At the PW91 level, A15 V3Sb (remark: doubtful) shows an electronic density of states near the Fermi level (within about 0.2 eV) of 0.564 states/eV per atom.